## Lu3PtAl3Ge2 in P-62m
DFT-r2SCAN results
elongation of the Wulff polyhedron: 1.3
equilibrium morphology flatness: 1
area fraction of the dominant facet family in the Wulff shape: 51 %
average surface energy γ_avg of the Wulff particle: 1.23 J m⁻²
energy of formation of a 5 nm nanocrystal: -0.759 eV atom⁻¹
sphericity (Wulff construction): 0.94

## LuCuO2 in R-3m
r2SCAN+rVV10 results
elongation of the Wulff polyhedron: 1.43
equilibrium morphology flatness: 1
area fraction of the dominant facet family in the Wulff shape: 78 %
average surface energy γ_avg of the Wulff particle: 1.127 J m⁻²
energy of formation of a 5 nm nanocrystal: -2.460 eV atom⁻¹
sphericity (Wulff construction): 0.86

## Tb3P2S in Immm
r2SCAN+rVV10 results
elongation of the Wulff polyhedron: 1
equilibrium morphology flatness: 1.003
average surface energy γ_avg of the Wulff particle: 0.99 J m⁻²
energy of formation of a 5 nm nanocrystal: -1.914 eV atom⁻¹
sphericity (Wulff construction): 0.81

## magnesium ditantalate in P42/mnm
DFT-r2SCAN results
elongation of the Wulff polyhedron: 1.35
equilibrium morphology flatness: 1
area fraction of the dominant facet family in the Wulff shape: 43 %
average surface energy γ_avg of the Wulff particle: 1.258 J m⁻²
energy of formation of a 5 nm nanocrystal: -3.018 eV atom⁻¹
sphericity (Wulff construction): 0.92

## CaMg2N2 in P-3m1
r2SCAN+rVV10 results
elongation of the Wulff polyhedron: 1
equilibrium morphology flatness: 1.17
area fraction of the dominant facet family in the Wulff shape: 77 %
average surface energy γ_avg of the Wulff particle: 1.16 J m⁻²
energy of formation of a 5 nm nanocrystal: -0.895 eV atom⁻¹
sphericity (Wulff construction): 0.85

## Rb3OCl in Pnma
r2SCAN+rVV10 results
elongation of the Wulff polyhedron: 1.14
equilibrium morphology flatness: 1.218
area fraction of the dominant facet family in the Wulff shape: 34 %
average surface energy γ_avg of the Wulff particle: 0.28 J m⁻²
energy of formation of a 5 nm nanocrystal: -1.532 eV atom⁻¹
sphericity (Wulff construction): 0.91

## La4Ge3 in I-43d
DFT-r2SCAN results
elongation of the Wulff polyhedron: 1
equilibrium morphology flatness: 1
average surface energy γ_avg of the Wulff particle: 0.99 J m⁻²
energy of formation of a 5 nm nanocrystal: -0.750 eV atom⁻¹
sphericity (Wulff construction): 0.98
area fraction of {100} facets in the Wulff shape: 6 %